Calculated properties

formula; space group; method; unit cell volume (10 atoms) [Å³]
VF4; I4/mmm; r2SCAN+U+rVV10; 117.1